Simulation summary

Within r2SCAN, rhombohedral ZnNdPO (#166) is found to have an axial strain ε_a (%) at a volume strain of 1% of 0.31 and a percentage change in lattice constant c for a volume change of 1% of 0.38.
Within r2SCAN, orthorhombic Au₂Ag₃Pd₃ (#71) (remark: metallic, and in good metals electrons carry most of the heat) is found to have a B/G of 3.39, a longitudinal speed of sound of 3.90 km s⁻¹, a shear wave velocity of 1.79 km s⁻¹, a mean sound speed of 2.02 km s⁻¹, a θ_D of 237 K and a κ_min of 0.65 W/mK.
monoclinic InB₃O₆ (#5) was studied in r2SCAN, where its energy separation between the two highest valence bands equals 0.14 eV.
A substitutional lead impurity at the aluminum site (PbAl) (site 2 of 2) in orthorhombic Al₂PSb (#26) (sublattice concentration 1/16) was studied in WC (remark: doubtful: it includes the strain energy of another functional's geometry), where its substitution energy equals 1.55 eV.
Within r2SCAN+rVV10, cubic TaRb₂Br₆ (#225) is found to have a shear elastic modulus of 5.7 GPa, a modulus of elasticity of 15.3 GPa, a Poisson ratio of 0.36, a mass per unit volume of 4.80 g cm⁻³, a bulk modulus (K) of 17.7 GPa and an elastic anisotropy index Aᵁ of 7.4.
Rb3AgF4 (Pmn21) was studied in r2SCAN, where its calculated band-gap energy equals 2.88 eV.
trigonal AuAgLa₂Ge₂ (#156) was studied in HSE06, where its calculated band gap including spin-orbit coupling equals 0.00 eV.
CuRhTeO6 (C2/c) was studied in r2SCAN+U, where its density of states at the Fermi level with spin-orbit coupling equals 0.34 per eV per atom.
Sr2FeGaAsO3 (P4/nmm) was studied in PBEsol, where its net magnetic moment μ equals 0.00 μB per atom.
An ultrathin sheet of monoclinic W₄NbS₅Se₅ (#8) (2-layer stack) was studied in r2SCAN+D3(BJ), where its cleavage energy equals 0.51 J/m^2.
Within r2SCAN with spin–orbit coupling, tetragonal PdNi₂Sc (#123) is found to have a m_orb(Ni) for M ∥ c of 0.027 Bohr magnetons, a m_orb(Pd) for M ∥ c of 0.006 Bohr magnetons, an orbital moment of Ni for a-axis magnetisation of 0.026 Bohr magnetons and an orbital moment of Pd for a-axis magnetisation of 0.006 Bohr magnetons.
tetragonal Pt₄Sr₄Si (#86) was studied in r2SCAN, where its ρλ product along the least favorable axis equals 32.2 ×10⁻¹⁶ Ω m².
Within r2SCAN with spin–orbit coupling, p-type carriers in trigonal Au₃CsS₂ (#164) is found to have a maximum PF/τ at 300 K of 7.8 ×10¹⁰ W/(m K² s), a maximum PF/τ at 600 K of 21 ×10¹⁰ W/(m K² s) and a maximum PF/τ at 900 K of 36 ×10¹⁰ W/(m K² s).
Within r2SCAN+rVV10, orthorhombic PtRbCsSe₂ (#44) is found to have a hole effective mass along [100] of 0.91 m0, a hole effective mass along b of 0.94 m0 and a hole effective mass along the c axis of 2.8 m0.
Within r2SCAN with HSE06 band edges, platinum on the calcium site (PtCa) in monoclinic SnPtCa₂O₆ (#14) (remark: further charges may be stable) is found to have a zero-phonon line for hole capture in charge state 0 of 1.48 eV.
Within r2SCANh, Ca7CrSi8Te8O48 (C2) is found to have a ΔE_f of -2.25 eV atom⁻¹.